{"compound": "Sc2Cu3Al", "space_group": "P63/mmc, #194", "method": "DFT-r2SCAN", "colour CIELAB (L*)": 81, "colour CIELAB (a*)": -5, "colour CIELAB (b*)": 7, "colour CIELAB (C*)": 9}
{"compound": "Ba2Pt3AuZn4", "space_group": "P-4m2", "method": "DFT-r2SCAN", "colour CIELAB (L*)": 79, "colour CIELAB (a*)": 3, "colour CIELAB (b*)": 4, "colour CIELAB (C*)": 6}